DFT results

r²SCAN predicts that Ag₃IO₆ in No. 12 has an atomic volume of 13.1 Å³/atom. HSE06 predicts that GeRu in No. 221 has an atomic volume of 13.4 Å³/atom. LDA predicts that ordered MgSe₀.₄Te₀.₆ in No. 160 has an atomic volume of 29.8 Å³/atom. r2SCAN+rVV10 gives K₂Np₂PuS₆ in No. 12 an atomic volume of 28.7 Å³/atom. MACE-MPA-0 (machine-learned potential) predicts that CdPd₅Zn₂ in No. 123 has an atomic volume of 15.6 Å³/atom. r2SCAN+rVV10 gives AgHS in No. 39 an atomic volume of 18.1 Å³/atom. WC predicts that ordered KI₀.₅Br₁.₅ in No. 12 has an atomic volume of 41.3 Å³/atom. r²SCAN gives F₁₁HgOs₂ in No. 12 an atomic volume of 16.5 Å³/atom.